DFT results

Zn$_{2}$CaSb$_{2}$ (space group P$\bar{3}$m1, trigonal)
functional: PET-OMat-S (machine-learned potential)
cell volume: 130.9 Å³
number of formula units Z: 1

Y2O3 (space group P21/m)
functional: SevenNet-l3i5+D3(BJ) (machine-learned potential)
cell volume (Z = 4): 275.9 Å³

Ca$_{3}$K$_{2}$Si$_{3}$O$_{10}$ (space group C2/c, monoclinic)
functional: DFT-r2SCAN
cell volume (72 atoms): 948.2 Å³
volume per atom: 13.17 Å³

Ta$_{3}$Tl$_{3}$O$_{10}$ (space group I4$_{1}$/amd, tetragonal)
functional: DFT-r2SCAN
cell volume (Z = 8): 1791 Å³

NiCoGe (space group Pmc2$_{1}$, orthorhombic)
functional: DFT-PBEsol
cell volume: 134.9 Å³
number of formula units Z: 4

hexagonal CoMnGe
functional: DFT-PBE
cell volume (6 atoms): 74.52 Å³
volume per atom: 12.42 Å³

GaTi$_{2}$N MAX phase
functional: DFT-r2SCAN
cell volume (Z = 2): 103.1 Å³
volume per atom: 12.89 Å³

ZnCu4S4Te (space group I-4)
functional: DFT-r2SCAN
cell volume: 381.3 Å³
number of formula units Z: 2

NbRbP$_{2}$O$_{8}$ (space group C2/m, monoclinic)
functional: DFT-HSE06
cell volume (Z = 2): 392.0 Å³
volume per atom: 16.33 Å³

ε-HfH$_{2}$ (space group I4/mmm, tetragonal)
functional: DFT-r2SCAN
cell volume: 51.36 Å³
number of formula units Z: 2
volume per atom: 8.559 Å³

BiNpTe (space group I4/mmm)
functional: r2SCAN+rVV10
cell volume: 368.8 Å³
number of atoms in the cell: 12

AgCo$_{5}$F$_{12}$ (space group Cmmm, orthorhombic)
functional: PBE+U
cell volume (36 atoms): 451.1 Å³

SnLi$_{2}$MgTe$_{4}$ (space group I$\bar{4}$, tetragonal)
functional: DFT-r2SCAN
cell volume: 529.6 Å³
number of atoms in the cell: 16

Y2Pt3PdSn2 (space group P3m1)
functional: r2SCAN+SOC
cell volume: 160.9 Å³
number of atoms in the cell: 8

CO$_{2}$ (space group Pnma, orthorhombic)
functional: rVV10
cell volume: 168.5 Å³
number of formula units Z: 4

Ni$_{3}$Sn (space group I4/mmm, tetragonal)
functional: PET-OMat-S (machine-learned potential)
cell volume (16 atoms): 206.9 Å³

AlFeSm$_{3}$S$_{7}$ (space group P6$_{3}$, hexagonal)
functional: DFT-r2SCAN
cell volume (24 atoms): 512.2 Å³
volume per atom: 21.34 Å³

MnCrBa$_{3}$O$_{6}$ (space group R$\bar{3}$c, rhombohedral)
functional: PBE+U
cell volume (hexagonal axes): 1024 Å³
number of formula units Z: 6
volume per atom: 15.52 Å³

ZnPtMg$_{2}$ (space group P4/mmm, tetragonal)
functional: TM
cell volume (4 atoms): 63.45 Å³

FeGe2 (space group Fm-3m)
functional: DFT-r2SCAN
cell volume: 193.1 Å³
number of formula units Z: 4

CuCa$_{5}$O$_{6}$ (space group C2/m, monoclinic)
functional: DFT-r2SCAN
cell volume: 313.9 Å³
number of atoms in the cell: 24
volume per atom: 13.08 Å³

MgHgSe2 (space group I-42d)
functional: r2SCAN+rVV10
cell volume (16 atoms): 438.9 Å³

Ga$_{9}$Pd$_{3}$Mg$_{2}$ (space group C2/c, monoclinic)
functional: DFT-r2SCAN
cell volume (Z = 4): 949.2 Å³

Cu$_{2}$YLa (space group P4/mmm, tetragonal)
functional: PET-OMat-S (machine-learned potential)
cell volume (Z = 1): 90.25 Å³

InAlPSb (space group P3m1)
functional: DFT-PBEsol
cell volume: 108.3 Å³
number of atoms in the cell: 4
volume per atom: 27.08 Å³

CaO$_{2}$ (space group Immm, orthorhombic)
functional: DFT-HSE06
cell volume: 76.57 Å³
number of atoms in the cell: 6

PtLi$_{2}$H$_{2}$ (space group I4/mmm, tetragonal)
functional: vdW-DF-cx
cell volume: 98.40 Å³
number of atoms in the cell: 10
volume per atom: 9.840 Å³

Na4TeO5 (space group I4)
functional: DFT-r2SCAN
cell volume: 252.8 Å³
number of atoms in the cell: 20

Cu3PO4 (space group P-3m1)
functional: DFT-r2SCAN
cell volume (16 atoms): 181.8 Å³

LuLaMgO$_{4}$ (space group I4mm, tetragonal)
functional: SevenNet-0 (machine-learned potential)
cell volume (14 atoms): 179.6 Å³
volume per atom: 12.83 Å³

AlAg$_{3}$Ba (space group Cmcm, orthorhombic)
functional: DFT-r2SCAN
cell volume: 461.0 Å³
number of formula units Z: 4

MgTb$_{2}$S$_{4}$ (space group C2/m, monoclinic)
functional: r2SCAN+rVV10
cell volume: 326.2 Å³
number of atoms in the cell: 14